Na4O(O2) (No. 53)
functional: DFT-PBE
formation energy from the elements: -1.06 eV/atom

PaNiSn (No. 216)
functional: DFT-r2SCAN
formation energy from the elements: -0.47 eV/atom

ordered AlP0.75As0.25 (No. 115)
functional: DFT-PBE
formation energy from the elements: -0.59 eV/atom

Pb2BiSbO6 (No. 148)
functional: DFT-r2SCAN
formation energy from the elements: -1.36 eV/atom

RbKS (No. 62)
functional: DFT-r2SCAN
formation energy from the elements: -1.25 eV/atom

Na3LiGe2O6 (C2/m)
functional: DFT-r2SCAN
formation energy from the elements: -1.97 eV/atom

PdCu2Sn (No. 187)
functional: DFT-PBEsol
formation energy from the elements: 0.08 eV/atom

K2Mn3S4 (Cm)
functional: DFT-r2SCAN
formation energy from the elements: -1.28 eV/atom